Calculated properties

We ran r2SCAN on PtRhY$_2$ (Pmc2$_1$) and found that its plasma frequency is 3.25 eV, its rms Fermi velocity is 4.22 ×10⁵ m/s, its resistivity times mean free path is 21.3 ×10⁻¹⁶ Ω m², its lowest plasma frequency is 3.08 eV, its highest plasma frequency is 3.37 eV and its resistivity times mean free path along best axis is 20.3 ×10⁻¹⁶ Ω m².